- PtAg3F7 (Cm): DFT (r2SCAN) (remark: signs depend on the cell's orientation) e11 component of the piezoelectric stress tensor -0.19 C/m2, e12 component of the piezoelectric stress tensor 0.28 C/m2, e13 component of the piezoelectric stress tensor 0.21 C/m2, e15 component of the piezoelectric stress tensor -0.08 C/m2, e24 component of the piezoelectric stress tensor 0.65 C/m2, e26 component of the piezoelectric stress tensor -0.28 C/m2
- TiYSi2O7 (C2): r2SCAN+U and HSE06 (remark: signs depend on the cell's orientation) e34 component of the piezoelectric stress tensor -0.58 C/m2, e36 component of the piezoelectric stress tensor 0.41 C/m2
- GaMnMgO4 (P4122): r2SCAN+U and HSE06 (remark: signs depend on the cell's orientation) e14 component of the piezoelectric stress tensor 0.00 C/m2
- SiO2 (silicon dioxide) (I-42d): DFT (r2SCAN) (remark: signs depend on the cell's orientation) e14 component of the piezoelectric stress tensor 0.07 C/m2, e36 component of the piezoelectric stress tensor 0.21 C/m2
- GaBiCaB2O7 (Cmm2): DFT (r2SCAN) (remark: signs depend on the cell's orientation) e15 component of the piezoelectric stress tensor -0.88 C/m2, e24 component of the piezoelectric stress tensor 0.07 C/m2, e31 component of the piezoelectric stress tensor 0.30 C/m2, e32 component of the piezoelectric stress tensor -0.20 C/m2, e33 component of the piezoelectric stress tensor -0.13 C/m2
- CaB2C6 (Fmm2): DFT (r2SCAN) (remark: signs depend on the cell's orientation) e15 component of the piezoelectric stress tensor -0.71 C/m2, e24 component of the piezoelectric stress tensor -0.01 C/m2, e31 component of the piezoelectric stress tensor -0.71 C/m2, e32 component of the piezoelectric stress tensor 0.16 C/m2, e33 component of the piezoelectric stress tensor 1.03 C/m2
- Al2Si2O5(OH)4 (P1): r2SCAN+rVV10 and r2SCAN (remark: signs depend on the cell's orientation) e21 component of the piezoelectric stress tensor -0.08 C/m2, e22 component of the piezoelectric stress tensor 0.03 C/m2, e23 component of the piezoelectric stress tensor 0.01 C/m2, e24 component of the piezoelectric stress tensor 0.10 C/m2, e25 component of the piezoelectric stress tensor -0.04 C/m2, e26 component of the piezoelectric stress tensor 0.11 C/m2
- SrBaAs2 (P-62m): r2SCAN+rVV10 and r2SCAN (remark: signs depend on the cell's orientation) e11 component of the piezoelectric stress tensor -0.17 C/m2